DFT results

compound & symmetry & system & functional & remark & result \\
\hline
ZnInGaO₄ & R3m, #160 & sodium substitutional on zinc, in the growth regime where the defect forms most readily & r2SCAN with HSE06 band edges & further charges may be stable & formation energy with Fermi level in mid gap 1.71 eV \\
Ag₄Sn & C2/m, #12 & - & DFT (PBEsol) & - & energy of formation 0.0 eV per atom \\